Computed values

formula  symmetry  method  result
Ba₂AlAmO₅  P2₁, #4  r2SCAN  per-atom electron population of the occupied Ba(5p) states 5.8; barycentre of the filled part of the Ba 5p band referenced to the valence band edge Ev -13.38 eV; per-atom electron population of the occupied Al(3p) states 0.7; barycentre of the filled part of the Al 3p band referenced to the valence band edge Ev -4.99 eV; per-atom electron population of the occupied Am(6d) states 1.2; barycentre of the filled part of the Am 6d band referenced to the valence band edge Ev -4.50 eV
La₂Pd₁₅Au₂  R3̄m, #166  r2SCAN  per-atom electron population of the occupied La(5d) states 1.8; occupied La 5d band center relative to the Fermi level -2.69 eV; per-atom electron population of the occupied La(4f) states 0.2; occupied La 4f band center relative to the Fermi level -1.98 eV; per-atom electron population of the occupied Pd(4d) states 9.3; occupied Pd 4d band center relative to the Fermi level -2.52 eV
C13H19Cl2NO  P-1  r2SCAN+rVV10  per-atom electron population of the occupied C(2p) states 2.9; barycentre of the filled part of the C 2p band referenced to the valence band edge Ev -4.54 eV; per-atom electron population of the occupied H(1s) states 0.7; barycentre of the filled part of the H 1s band referenced to the valence band edge Ev -4.85 eV; per-atom electron population of the occupied O(2p) states 4.6; barycentre of the filled part of the O 2p band referenced to the valence band edge Ev -3.30 eV
LaIr₁₂B₆  R3̄m, #166  r2SCAN  per-atom electron population of the occupied La(5d) states 1.9; occupied La 5d band center relative to the Fermi level -3.15 eV; per-atom electron population of the occupied La(4f) states 0.2; occupied La 4f band center relative to the Fermi level -1.76 eV; per-atom electron population of the occupied Ir(5d) states 7.8; occupied Ir 5d band center relative to the Fermi level -3.84 eV
C11H11BrS3Si  P-1  r2SCAN+rVV10  per-atom electron population of the occupied Br(4p) states 5.1; barycentre of the filled part of the Br 4p band referenced to the valence band edge Ev -3.04 eV
Sc₂TiIn₃  Cmmm, #65  r2SCAN  per-atom electron population of the occupied In(5p) states 2.5; occupied In 5p band center relative to the Fermi level -2.75 eV
Y₃Cu₄Ge₄  Immm, #71  r2SCAN  per-atom electron population of the occupied Ge(4p) states 3.3; occupied Ge 4p band center relative to the Fermi level -2.94 eV
La₁₂Co₅Pd  C2/m, #12  r2SCAN+rVV10  per-atom electron population of the occupied Pd(4d) states 9.1; occupied Pd 4d band center relative to the Fermi level -3.92 eV
VNi5In  P4/mmm  r2SCAN  per-atom electron population of the occupied V(3d) states 3.9; occupied V 3d band center relative to the Fermi level -3.11 eV; per-atom electron population of the occupied Ni(3d) states 8.9; occupied Ni 3d band center relative to the Fermi level -2.33 eV; per-atom electron population of the occupied In(5s) states 1.3; occupied In 5s band center relative to the Fermi level -6.19 eV
C₁₂H₂AgBr₂N₄  P1̄, #2  r2SCAN+rVV10  per-atom electron population of the occupied H(1s) states 0.6; barycentre of the filled part of the H 1s band referenced to the valence band edge Ev -6.66 eV; per-atom electron population of the occupied Br(4p) states 4.9; barycentre of the filled part of the Br 4p band referenced to the valence band edge Ev -3.31 eV
spinel Li₂NiGe₃O₈  -  r2SCAN+U  per-atom electron population of the occupied O(2p) states 5.1; barycentre of the filled part of the O 2p band referenced to the valence band edge Ev -3.03 eV
Y₃Ga₅  Pnma, #62  r2SCAN  per-atom electron population of the occupied Y(4d) states 2.1; occupied Y 4d band center relative to the Fermi level -1.94 eV; per-atom electron population of the occupied Ga(4s) states 1.1; occupied Ga 4s band center relative to the Fermi level -6.18 eV; per-atom electron population of the occupied Ga(4p) states 2.2; occupied Ga 4p band center relative to the Fermi level -2.60 eV